DFT results

Formula, Symmetry, Functional, Remark, Net moment [μB/formula unit]
cubic Mn3Se4, #227, DFT (LDA), -, 3.11
CaAl9ZrO15(BO3), P63/m, DFT (r2SCAN), -, 0.00
tetragonal U2Rh2Ga, #127, rMS-RPBEl, another spin order may be lower, 2.46
SrCu4As2, R-3m, DFT (LDA), -, 0.00
trigonal CsTlSe, #156, r²SCAN+rVV10, -, 0.00
monoclinic Ta3Nb5GaGe7As8, #6, DFT (r2SCAN), -, 0.00
monoclinic Gd2CuAuGe2, #8, DFT (r2SCAN), -, 7.07
Co6PdNi, Pmm2, DFT (PBEsol), another spin order may be lower, 10.84
monoclinic Li3GdBr6, #12, DFT (PBE), -, 7.0
monoclinic Mg3Co4Ge3, #11, DFT (r2SCAN), the magnetic order is undecided, 1.93
rhombohedral RbNa2TbCl6, #146, DFT (PBEsol), 4f moments left out, 0.00
Rb2V3O8, P4bm, r²SCAN+U, the magnetic order is undecided, 1.00
hexagonal LaCo2Si, #194, DFT (r2SCAN), -, 2.82
orthorhombic Fe3PtPdNi7, #47, BEEF-vdW, another spin order may be lower, 13.67
BaRh4P4, Cmmm, DFT (r2SCAN), -, 0.00
monoclinic CaMn3Al9, #12, DFT (PBE), -, 0.00
cubic ZrTi7N8, #225, DFT (r2SCAN), -, 0.00
monoclinic BaGe2O5, #15, DFT (r2SCAN), -, 0.00
tetragonal CrFe2Si, #139, DFT (r2SCAN), doubtful; another spin order may be lower, 2.0
CdMnSe2, Pm, PBE0, -, 0.00
tetragonal CaMnIrGe2, #119, rVV10, other calculations of this phase find no net moment, 2.58
CdCrO4, Cmcm, DFT (r2SCAN), -, 0.00
tetragonal MnCo2Ga3, #123, HISS, other calculations of this phase find no net moment, 7.58
monoclinic CrWO4, #12, hybrid DFT (HSE06), -, 0.00